formula; symmetry; case; theory; result
C4 Si4 Sn1 V1; Cm, monoclinic; at the lattice parameters of PbSi4C4Sn; PBEsol+DMFT; "largest screened d-shell local moment in the paramagnetic phase 1.020 μB; largest instantaneous d-electron local moment 2.024 μB"
Co1 Pd3; P4/mmm, tetragonal; (001) plane strained biaxially by +2%, remaining dimensions unchanged; PBEsol+DMFT; "largest screened d-shell local moment in the paramagnetic phase 1.911 μB; largest instantaneous d-electron local moment 2.028 μB"
Fe5 Ga1; Cmmm, orthorhombic; (001) biaxial strain, ε = -0.8%; PBEsol+DMFT; "largest screened d-shell local moment in the paramagnetic phase 2.206 μB; largest instantaneous d-electron local moment 2.552 μB"
Mo2IrZn; P4/mmm; on the lattice of Fe2IrZn; PBEsol+DMFT; "largest screened d-shell local moment in the paramagnetic phase 0.077 μB; largest instantaneous d-electron local moment 1.732 μB; quasiparticle mass renormalization 1.083"
Zr2Co; I4/mcm; -; PBEsol+DMFT; "largest screened d-shell local moment in the paramagnetic phase 0.156 μB; largest instantaneous d-electron local moment 1.443 μB; quasiparticle mass renormalization 1.131"
Cu2CrGeSe4; I-42m; -; PBEsol+DMFT; "largest screened d-shell local moment in the paramagnetic phase 4.408 μB; largest instantaneous d-electron local moment 4.482 μB"
P2 Ru4 Y1; P42/mnm, tetragonal; -; PBEsol+DMFT; "largest screened d-shell local moment in the paramagnetic phase 0.106 μB; largest instantaneous d-electron local moment 1.516 μB"
Fe1 Ga5 Ta1; P4/mmm, tetragonal; (001) biaxial strain, ε = -2.25%; PBEsol+DMFT; "largest screened d-shell local moment in the paramagnetic phase 0.166 μB; largest instantaneous d-electron local moment 1.651 μB; quasiparticle mass renormalization 1.143"
Ni2 P3 Ti4; Amm2, orthorhombic; (010) surface, 10.7 Å thick layer; PBEsol+DMFT; "largest screened d-shell local moment in the paramagnetic phase 0.368 μB; largest instantaneous d-electron local moment 1.671 μB; quasiparticle mass renormalization 1.286"
Mo3WS8; Imm2; -; PBEsol+DMFT; "largest screened d-shell local moment in the paramagnetic phase 0.035 μB; largest instantaneous d-electron local moment 1.725 μB"
Fe8 Ga1; I4/mmm, tetragonal; (110) surface, 6.0 Å thick layer; PBEsol+DMFT; "largest screened d-shell local moment in the paramagnetic phase 2.418 μB; largest instantaneous d-electron local moment 2.683 μB"
Cd2 Cl4 I2 Mn1; C2/m, monoclinic; -; PBEsol+DMFT; "largest screened d-shell local moment in the paramagnetic phase 4.871 μB; largest instantaneous d-electron local moment 4.884 μB"
As1 Co1 Ni1; P4/nmm, tetragonal; -; PBEsol+DMFT; "largest screened d-shell local moment in the paramagnetic phase 0.080 μB; largest instantaneous d-electron local moment 1.392 μB; quasiparticle mass renormalization 1.438"
tetragonal diiron boride; -; oxygen on the boron site, 25% O-doped; PBEsol+DMFT; "largest screened d-shell local moment in the paramagnetic phase 1.571 μB; largest instantaneous d-electron local moment 2.267 μB"
Sc5Nb2O12; C2/m; -; PBEsol+DMFT; "largest screened d-shell local moment in the paramagnetic phase 0.032 μB; largest instantaneous d-electron local moment 1.411 μB; quasiparticle mass renormalization 1.105"
Fe1 In1 N1 V2; P4/mmm, tetragonal; at the lattice parameters of FeCo2InN; PBEsol+DMFT; "largest screened d-shell local moment in the paramagnetic phase 0.931 μB; largest instantaneous d-electron local moment 1.917 μB; quasiparticle mass renormalization 1.872"